DFT results

At the r²SCAN+D3(BJ) level, Mo3TiS8 in P-6m2 shows a unit cell volume (Z = 1) of 217.4 Å³.
At the DFT (PBE) level, rhombohedral S (remark: it relaxed far from the starting structure) shows a unit-cell volume (hexagonal axes) of 599.2 Å³ and a number of atoms in the cell of 18.
According to r²SCAN+U, Sr3Ta2V2O12 in P4/mmm has a unit cell volume (Z = 1) of 237.1 Å³.
At the DFT (PBE) level, CaLa3CuBi4 in R3m shows a unit cell volume (hexagonal axes, 27 atoms) of 900.2 Å³.
At the r²SCAN+rVV10 level, HgV2O2F8 in P-1 shows a unit cell volume of 163.0 Å³, a number of formula units Z of 1 and a volume per atom of 12.54 Å³.
At the SCAN+rVV10 level, InAl2P3 in Cc shows a conventional cell volume (Z = 4) of 523.2 Å³.
At the r2SCAN meta-GGA level, HfNiCuSi2 in I-4m2 shows a cell volume (Z = 2) of 136.4 Å³.
According to r2SCAN meta-GGA, C14 ScFe2 in P63/mmc has a unit cell volume (Z = 4) of 175.3 Å³ and a volume per atom of 14.61 Å³.
At the r2SCAN meta-GGA level, BaAgAsS3 in P213 shows a volume of the unit cell of 754.6 Å³ and a number of formula units Z of 4.
According to DFT (PBEsol), InGaNSb in R3m has a volume of the unit cell (hexagonal axes) of 257.3 Å³ and a number of formula units Z of 3.
At the r2SCAN meta-GGA level, NaTi3N4 in R-3m shows a cell volume V (hexagonal axes, 24 atoms) of 249.4 Å³.
According to r²SCAN+U, Li2VSiO5 in C2/m has a unit cell volume (Z = 4) of 382.7 Å³.
According to r²SCAN+rVV10, CaSbS2Br in Pnma has a cell volume of 504.2 Å³ and a number of atoms in the cell of 20.
At the rev-vdW-DF2 level, Pd5SnTeSe in Cmmm shows a volume of the conventional unit cell (32 atoms) of 611.3 Å³ and a volume per atom of 19.10 Å³.
According to r²SCAN+U+rVV10, Sr2NiF6 in Pbca has a cell volume V of 478.1 Å³, a number of formula units Z of 4 and a volume per atom of 13.28 Å³.
According to DFT (PBE), LuV4Sn2 in Pnnm has a unit cell volume (14 atoms) of 263.1 Å³.
According to rigid-ion Morse (force field), brookite TiO2 has a unit cell volume of 259.4 Å³ and a number of atoms in the cell of 24.
At the r2SCAN meta-GGA level, β-WP2 shows a unit cell volume (Z = 4) of 177.4 Å³.
At the r2SCAN meta-GGA level, KLaNb2O6 in P4/mmm shows a unit-cell volume of 131.2 Å³ and a number of formula units Z of 1.
At the r²SCAN+rVV10 level, TlBiO2(NO3)2 in P2/c shows a unit-cell volume of 285.1 Å³, a number of atoms in the cell of 24 and a volume per atom of 11.88 Å³.
According to r2SCAN meta-GGA, Ti12In3Ge in Pmmm has a volume of the conventional unit cell of 281.9 Å³ and a number of formula units Z of 1.
According to r2SCAN meta-GGA, Ag3Br2Cl3 in Cm has a volume of the unit cell (16 atoms) of 409.6 Å³.
According to vdW-DF3-opt1, Nb4MoSi in Cmmm has a unit cell volume of 197.6 Å³ and a number of formula units Z of 2.
According to MACE-MPA-0+D3(BJ) (machine-learned potential), Ba3Al4O9 in R-3m has a cell volume (hexagonal axes, Z = 3) of 571.9 Å³ and a volume per atom of 11.91 Å³.